According to DFT (PBEsol), Al2AgCuSe4 (space group I-4) (remark: doubtful) has an orientationally averaged electronic relative permittivity εr,∞ of 7.965 and a static refractive index n(0) averaged over directions of 2.822.
According to DFT (PBEsol), Mg3RbKGeP4 (space group P2) (remark: doubtful) has an orientationally averaged electronic relative permittivity εr,∞ of 6.994 and a static refractive index n(0) averaged over directions of 2.645.
According to DFT (PBEsol), LaSrI5 (space group C2/c) has an orientationally averaged electronic relative permittivity εr,∞ of 5.542 and a static refractive index n(0) averaged over directions of 2.354.
According to DFT (PBEsol), P2Se5 (space group Fdd2) has an orientationally averaged electronic relative permittivity εr,∞ of 5.462 and a static refractive index n(0) averaged over directions of 2.337.
At the r²SCAN+D3(BJ) level, AlCd2PO2 (space group Cmc21) (remark: doubtful) shows an orientationally averaged electronic relative permittivity εr,∞ of 6.233 and a static refractive index n(0) averaged over directions of 2.497.
According to r2SCAN meta-GGA, Pb2ScNaO6 (space group R3) has an orientationally averaged electronic relative permittivity εr,∞ of 5.620 and a static refractive index n(0) averaged over directions of 2.371.
According to HLE16, SrP4 (space group P21/c) has an orientationally averaged electronic relative permittivity εr,∞ of 6.335 and a static refractive index n(0) averaged over directions of 2.517.
At the DFT (PBEsol) level, MgK2Cl2I2 (space group I4/mmm) shows an orientationally averaged electronic relative permittivity εr,∞ of 3.212, a static refractive index n(0) averaged over directions of 1.792 and a birefringence (ne − no) of 0.051.